Computed values

With r2SCAN+D3(BJ), we obtain for NbW2MoSe8 [P-6m2] a unit-cell edge length a of 3.338 Å and a c of 25.93 Å. With DFT-PBE, we obtain for CaMgNi$_6$C$_2$ [P4/mmm, #123] a net magnetic moment μ of 0.00 Bohr magnetons per atom. Calculations on NiI$_2$ [Pnnm, #58] with r2SCAN+rVV10 yield a net magnetic moment μ of 0.00 Bohr magnetons per atom. With r2SCAN+rVV10, we obtain for NbOCl$_2$ [C2, #5] a computed Kane energy at the minimum direct band gap of 0.00 eV. Calculations on Ba$_2$Co$_2$O$_5$ [I4/mmm, #139] with DFT (r2SCAN) yield a computed band gap E$_g$ of 0.00 eV. With DFT-PBEsol, we obtain for a (0 0 1)-oriented surface of VPtNi [C2/c, #15] (8.5 Å film) a specific surface energy of 2.38 J m⁻². With diffusion Monte Carlo on cohesion (with LDA's fixed nodes), we obtain for (H3O)I [R3m] a DMC cohesive energy of 2.92 eV/atom. With GLLB-SC, we obtain for ScCuS$_2$ [P3m1, #156] (+1.6% uniaxial strain along [0001]) a direction-averaged hole mass m$_h$ (harmonic mean) of 0.524 m0.